HSE06 predicts that YSbSiO6 [P312] has a calculated band gap of 5.91 eV.